compound & symmetry & theory & remark & result \\
\hline
Cr1 Ga1 Se3 & Cmc2_1 & r2SCAN+rVV10 & - & volume of the conventional unit cell 447.2 Å³; number of atoms in the cell 20 \\
MnP-type VS & - & BEEF-vdW & - & unit cell volume 111.4 Å³; number of atoms in the cell 8; volume per atom 13.93 Å³ \\
Au2In3Sb2 & Fmm2 & SevenNet-0 (machine-learned potential) & doubtful: it relaxed to a cell whose proportions differ from the given one's by over 8% & cell volume 699.1 Å³; number of atoms in the cell 28; volume per atom 24.97 Å³ \\
mixed-valence perovskite CsAuCl3 & - & vdW-DF3-opt2 & - & unit cell volume (20 atoms) 584.6 Å³; volume per atom 29.23 Å³ \\
zinc-blende BP & F-43m & PBEsol & - & conventional cell volume 92.37 Å³; number of atoms in the cell 8 \\
Pb3 Sr1 & R-3m & r2SCAN & - & unit cell volume (hexagonal axes) 1149 Å³; number of formula units Z 9 \\
Mn2 Rb1 S4 Sc1 & Cmme & r2SCAN+rVV10 & - & unit-cell volume (32 atoms) 886.4 Å³ \\
Nd1 Pd2 Pt1 & P4/mmm & r2SCAN & - & volume of the conventional unit cell (Z = 1) 72.48 Å³ \\
Fe3 Ga4 Sc2 & Cmc2_1 & r2SCAN & - & cell volume V (36 atoms) 558.0 Å³; volume per atom 15.50 Å³ \\
Ga7 Ni3 & Im-3m & r2SCAN & - & volume of the unit cell (40 atoms) 585.2 Å³ \\
Ca2RuGa3 & R-3m & r2SCAN+SOC & - & cell volume (hexagonal axes) 339.9 Å³; number of atoms in the cell 18 \\
double perovskite Sr2CuIrO6 & - & r2SCAN & - & unit-cell volume 245.4 Å³; number of atoms in the cell 20 \\